First-principles data

| crystal | space group | case | functional | frequency below which heat is carried in 100 nm grains (50%) [cm-1] | frequency below which heat is carried in 100 nm grains (90%) [cm-1] |
|---|---|---|---|---|---|
| KSi (potassium monosilicide) | I4_1/acd | temperature: 300 K | r2SCAN | 37 | 102 |
| Li2Ti3O7 (lithium trititanate) | P2_1/m | temperature: 300 K | r2SCAN | 94 | 339 |